DFT results

When a (010)-oriented surface of cesium potassium osmium oxide (Cs2K2OsO4) (C2/m, No. 12) (12.8 Å film) is calculated with AM05, the CBM depth below vacuum is 1.54 eV.
We ran r2SCAN+rVV10+SOC on a (110)-oriented surface of calcium platinum arsenide (CaPtAs) (Pmc2_1, No. 26) (11.7 Å film) and found that its CBM depth below vacuum is 3.62 eV.
When the (110) surface of CdGeN2 (Pna21) (ending in CdN over Cd, from the bulk band edges) is calculated with r2SCAN, the CBM depth below vacuum is 3.99 eV.
When a (110)-oriented surface of Ge-fresnoite (Ba2TiGe2O8) (P4bm, No. 100) (top layer half a layer of O, then Ti2O2, from the bulk band edges) is calculated with r2SCAN, the CBM depth below vacuum is 3.31 eV.
We ran HSE06 on a (331)-oriented surface of magnesium ruthenium hydride (Mg2RuH6) (Fm-3m, No. 225) (top layer 2 H (out of MgH3), then MgH (out of MgH3) and Ru, from the bulk band edges) and found that its CBM depth below vacuum is 2.38 eV.
We ran r2SCAN+rVV10 on the (010) surface of Ca6Sb3P (P21/c) (ending in Ca over Ca and CaSb, from the bulk band edges) and found that its CBM depth below vacuum is 1.80 eV.
We ran r2SCAN on the (110) surface of BaHfWN4 (P21/m) (7.9 Å film) and found that its CBM depth below vacuum is 1.75 eV.
We ran r2SCAN+D3(BJ) on the (001) Ca2PN3 surface (Cmce, No. 64) (16.8 Å film) and found that its CBM depth below vacuum is 1.26 eV.
When a (100)-oriented surface of silver indium sulfide (AgInS2) (Pmn2_1, No. 31) (10.3 Å film) is calculated with r2SCAN+D4, the CBM depth below vacuum is 4.60 eV.
When a (100)-oriented surface of lead telluride (PbTe2) (Pa-3, No. 205) (top layer Te, then Pb, from the bulk band edges) is calculated with r2SCAN+rVV10, the CBM depth below vacuum is 3.85 eV.
We ran HSE06 on a (10-11)-oriented surface of lanthanum tin oxide (La3SnO6) (R-3, No. 148) (top layer O, then La, from the bulk band edges) and found that its CBM depth below vacuum is 0.52 eV.
When a (0001)-oriented surface of thallium palladium selenide (TlPd2Se3) (P-3m1, No. 164) (top layer Tl, then 3 Se, from the bulk band edges) is calculated with HSE06, the CBM depth below vacuum is 4.21 eV.
We ran r2SCAN+U on the (010) Sr2Co(PO4)2 surface (P2_1/c, No. 14) (top layer Sr, then O, from the bulk band edges) and found that its CBM depth below vacuum is 1.59 eV.
We ran r2SCAN on a (100)-oriented surface of aluminum molybdenum oxide (Al2MoO6) (P4_2/mnm, No. 136) (4.5 Å film) and found that its CBM depth below vacuum is 5.76 eV.
We ran HSE06 on the (101) surface of Ti3Pt4Bi2Sb2 (I-42m) (ending in Pt over Sb, from the bulk band edges) and found that its CBM depth below vacuum is 3.85 eV.
We ran TM on Sn at the Si position (Sn_Si) in a sheet of SiTe2 (1 in 8) and found that its CBM depth below vacuum is 3.82 eV.
When a (001)-oriented surface of strontium ruthenium oxide (SrRuO4) (I4_1/a, No. 88) (top layer 2 O, then SrRu, from the bulk band edges) is calculated with HSE06, the CBM depth below vacuum is 4.27 eV.
When the (11-20) surface of KGaBr4 (R3c) (ending in half a plane of Br over half a plane of Br and K, from the bulk band edges) is calculated with r2SCAN+rVV10, the CBM depth below vacuum is 3.24 eV.
When the (100) Ba4Si2Te5Se3 surface (P1, No. 1) (top layer half a layer of Se, then Ba2SiTe2 and TeSe, from the bulk band edges) is calculated with r2SCAN+rVV10, the CBM depth below vacuum is 3.51 eV.
We ran r2SCAN on the (0001) surface of Sr3IrN3 (P63/m) (10.5 Å film) and found that its CBM depth below vacuum is 2.82 eV.
We ran HSE06 on a (110)-oriented surface of indium gallium phosphide (In7GaP8) (F-43m, No. 216) (top layer In3GaP4, then P, from the bulk band edges) and found that its CBM depth below vacuum is 4.23 eV.
We ran r2SCAN on the (001) surface of anatase TiO2 (I41/amd) (ending in O over Ti, from the bulk band edges) and found that its CBM depth below vacuum is 4.67 eV. As measured, TiO2 (anatase, I41/amd) has a surface electron affinity of 4.2 eV.
We ran r2SCAN on the (0001) BaAl2O(BO3)2 surface (R32, No. 155) (top layer half a layer of Ba, then O3B, from the bulk band edges) and found that its CBM depth below vacuum is -0.84 eV.
We ran r2SCAN+rVV10 on the (100) surface of C9H11Cd2NO13 (P-1) (ending in H (out of H2O2) over half a plane of H, HO2 (out of H2O2) and 2 O, from the bulk band edges) and found that its CBM depth below vacuum is 3.57 eV.